DFT (PBEsol) predicts that PdPt2Pb2 (space group R-3m) has a conventional cell volume (hexagonal axes, 15 atoms) of 309.8 Å³.
r²SCAN+rVV10 gives AgIn2NiSb2 (space group F222) a conventional cell volume of 501.7 Å³ and a number of formula units Z of 4.
hybrid DFT (HSE06) gives FePdS2 (space group P-6m2) a conventional cell volume (4 atoms) of 67.87 Å³.
r²SCAN+rVV10 gives 1T-TaTe2 (space group P-3m1) a conventional cell volume (3 atoms) of 82.17 Å³.
DFT (PBEsol) predicts that UNi2P2O10 (space group P-1) has a conventional cell volume (Z = 1) of 183.0 Å³.
r²SCAN+D3(BJ) predicts that As (space group Pm-3m) has a conventional cell volume of 19.42 Å³, a number of atoms in the cell of 1 and a volume per atom of 19.42 Å³.
DFT (PBEsol) predicts that BaAg2As2 (space group I4/mmm) has a conventional cell volume (10 atoms) of 226.5 Å³.
DFT (PBE) predicts that InPb (space group Pm-3m) has a conventional cell volume (2 atoms) of 59.78 Å³.
SevenNet-l3i5 (machine-learned potential) predicts that chalcopyrite ZnGeP2 (space group I-42d) has a conventional cell volume of 328.4 Å³ and a number of formula units Z of 4.
DFT (r2SCAN) gives PdCo6 (space group C2/m) a conventional cell volume of 160.8 Å³ and a number of atoms in the cell of 14.
hybrid DFT (HSE06) predicts that ZnPb4S4Se (space group P1) has a conventional cell volume of 262.5 Å³ and a number of atoms in the cell of 10.
DFT (PBEsol) gives Fe2PtPdNi4 (space group Pmmm) a conventional cell volume of 95.07 Å³ and a number of formula units Z of 1.
PET-MAD-S 1.6 (machine-learned potential) predicts that KBrF2 (space group C2/m) has a conventional cell volume (Z = 2) of 184.7 Å³ and a volume per atom of 23.09 Å³.
PET-OMAD-S (machine-learned potential) gives B20 NiSi (space group P213) a conventional cell volume (8 atoms) of 89.32 Å³.
WC gives La2S2Se (space group Immm) a conventional cell volume (10 atoms) of 326.8 Å³ and a volume per atom of 32.68 Å³.
DFT (PBE) predicts that Ti3Mo3Ge5 (space group Cm) has a conventional cell volume of 405.5 Å³, a number of formula units Z of 2 and a volume per atom of 18.43 Å³.
HSE06+D3 predicts that C11H8BrN3O (space group P-1) has a conventional cell volume (Z = 2) of 521.7 Å³.
optPBE-vdW gives N (space group R-3c) (remark: doubtful: the pseudopotential, basis or grid may have caused an error) a conventional cell volume (hexagonal axes, 48 atoms) of 967.5 Å³ and a volume per atom of 20.16 Å³.
WC predicts that L12 NbCo3 (space group Pm-3m) has a conventional cell volume (Z = 1) of 46.51 Å³.
DFT (r2SCAN) predicts that SrLaPdAu (space group Amm2) has a conventional cell volume of 218.6 Å³, a number of atoms in the cell of 8 and a volume per atom of 27.33 Å³.
PET-OMat-S (machine-learned potential) predicts that SrCaPd2CuGe3 (space group P1) has a conventional cell volume of 330.4 Å³, a number of atoms in the cell of 16 and a volume per atom of 20.65 Å³.
optB88-vdW predicts that InAlN2 (space group P3m1) has a conventional cell volume of 53.37 Å³ and a number of atoms in the cell of 4.
DFT (PBE) predicts that Ga7AlSb2As6 (space group R3) has a conventional cell volume (hexagonal axes, 48 atoms) of 1126 Å³.
PET-OMat-S (machine-learned potential) gives Ca3LaRh4Sn8 (space group Cm) a conventional cell volume (Z = 2) of 741.4 Å³.